Calculated properties

VBaO₃F (space group Pnma) was studied in DFT (r2SCAN), where its maximum zone-center phonon frequency without the nonanalytic correction equals 959 cm-1, its wavenumber of the most intense Raman band in the 120–400 cm⁻¹ region equals 134 cm-1, its Raman scattering efficiency of the strongest peak in the 120–400 cm⁻¹ range equals 561.2 10⁻⁹ per cm and steradian, its total Raman scattering efficiency in the 120–400 cm⁻¹ range (excluding LO modes) equals 1527.3 10⁻⁹ per cm and steradian and its Raman area ratio A_peak/A_total (strongest peak within 120–400 cm⁻¹ over full spectrum) equals 22 %.
Pb₃CuCa (space group Pm3̄m) was studied in DFT (r2SCAN), where its maximum zone-center phonon frequency without the nonanalytic correction equals 180 cm-1 and its lowest optic-mode frequency ω_opt,min equals -59 cm-1.
Ru₃LaSi₂ (space group P6/mmm) was studied in DFT (r2SCAN), where its maximum zone-center phonon frequency without the nonanalytic correction equals 444 cm-1, its lowest optic-mode frequency ω_opt,min equals 65 cm-1 and its in-phase vibration frequency of La and its periodic replicas equals 78 cm-1.
TiVH3 (space group P4/nmm) was studied in DFT (r2SCAN), where its maximum zone-center phonon frequency without the nonanalytic correction equals 1398 cm-1, its lowest optic-mode frequency ω_opt,min equals 170 cm-1 and its in-phase vibration frequency of H and its periodic replicas equals 1272 cm-1.
Within DFT (r2SCAN), Ir₂KP₂ (space group I4/mmm) is found to have a maximum zone-center phonon frequency without the nonanalytic correction of 427 cm-1, a lowest optic-mode frequency ω_opt,min of 93 cm-1 and an in-phase vibration frequency of K and its periodic replicas of 101 cm-1.
Within DFT (r2SCAN), Mg₂SrGe₂ (space group I4/mmm) is found to have a maximum zone-center phonon frequency without the nonanalytic correction of 281 cm-1, a lowest optic-mode frequency ω_opt,min of 90 cm-1 and an in-phase vibration frequency of Sr and its periodic replicas of 92 cm-1.
PdLi₂H₂ (space group I4/mmm) was studied in DFT (r2SCAN), where its maximum zone-center phonon frequency without the nonanalytic correction equals 1823 cm-1, its lowest optic-mode frequency ω_opt,min equals 265 cm-1 and its in-phase vibration frequency of H and its periodic replicas equals 1063 cm-1.
Tl2MoO4 (space group C2) was studied in DFT (r2SCAN), where its maximum zone-center phonon frequency without the nonanalytic correction equals 897 cm-1, its wavenumber of the most intense Raman band in the 120–400 cm⁻¹ region equals 294 cm-1, its Raman scattering efficiency of the strongest peak in the 120–400 cm⁻¹ range equals 205.5 10⁻⁹ per cm and steradian, its total Raman scattering efficiency in the 120–400 cm⁻¹ range (excluding LO modes) equals 671.9 10⁻⁹ per cm and steradian and its Raman area ratio A_peak/A_total (strongest peak within 120–400 cm⁻¹ over full spectrum) equals 14 %.